At the DFT-LDA level, monoclinic SnSiO<sub>4</sub> (C2) shows a volume of the conventional unit cell of 376.6 Å³, a number of formula units Z of 4 and a volume per atom of 15.69 Å³.
At the DFT (PBE) level, rhombohedral HfSi<sub>6</sub>C<sub>7</sub> (R3m) shows a cell volume V (hexagonal axes, Z = 3) of 472.3 Å³.